monoclinic lithium metaplumbate (space group C2/c, no. 15) was studied in PET-MAD-S 1.6 (machine-learned potential), where its conventional cell volume (Z = 4) equals 257.0 Å³. Within r²SCAN+D3(BJ), monoclinic C₈H₇NS₂ (space group P2₁, no. 4) is found to have a unit cell volume (Z = 2) of 396.1 Å³. Within DFT-LDA, trigonal Mo₂Se₃Te (space group P3m1, no. 156) is found to have a volume of the unit cell of 124.0 Å³, a number of formula units Z of 1 and a volume per atom of 20.67 Å³. tetragonal ordered Ba₀.₅Sr₀.₅Hf₀.₅Ti₀.₅O₃ (space group P4₂/mmc, no. 131) was studied in SevenNet-l3i5 (machine-learned potential), where its unit cell volume equals 272.4 Å³ and its number of atoms in the cell equals 20.